Calculated properties

Ag1 F6 Rb2 Tl1 (C2/m), ε = +2% along [100], all other strain components zero by GGA-PBEsol (remark: doubtful) → hole effective mass (harmonic mean over directions) 1.618 mₑ
LaMgAuIn (F-43m) by r²SCAN → atomic volume 24.6 Å3/atom